Task: estimate the DFT (r2SCAN) result for MnVHf in Amm2.
Answer: mean Bader charge on hafnium atoms 1.08 e, mean Bader charge on vanadium atoms -0.16 e and mean Bader charge on manganese atoms -0.92 e

Task: estimate the DFT (r2SCAN) result for Sn3Cu2La2 in Cmcm.
Answer: mean Bader charge on lanthanum atoms 1.40 e, mean Bader charge on copper atoms -0.27 e and mean Bader charge on tin atoms -0.75 e

Q: What does DFT (r2SCAN) give for Tm5B2O6F9 in C2/c?
A: The mean Bader charge on thulium atoms is 2.35 e, the mean Bader charge on boron atoms is 2.43 e, the mean Bader charge on oxygen atoms is -1.55 e and the mean Bader charge on fluorine atoms is -0.81 e.

Q: What does DFT (r2SCAN) give for Zn2Pd3Sc2 in C2/m?
A: The mean Bader charge on scandium atoms is 1.63 e, the mean Bader charge on palladium atoms is -1.09 e and the mean Bader charge on zinc atoms is 0.00 e.